monoclinic La8PtGa2 [No. 12] by r2SCAN meta-GGA -> modulus of elasticity in shear 14.8 GPa, Young's modulus of elasticity 39.6 GPa, ν 0.34, density 7.10 g/cm^3, bulk modulus (K) 39.1 GPa, universal anisotropic index 1.2
hexagonal CaPt6CuB2 [No. 191] by r2SCAN meta-GGA -> real part of the dielectric constant at a wavelength of 633 nm -9.2, imaginary part of the dielectric function at 633 nm 19
SnO(001) on a SiGe(110) substrate by r²SCAN+rVV10 with HSE06 band edges -> valence band lineup (SnO measured from SiGe) -0.197 eV, conduction band lineup (SnO measured from SiGe) -0.963 eV
RuRhAl2 [Fm-3m], (331) surface by DFT (PBEsol) -> E_surf 2.80 J m⁻²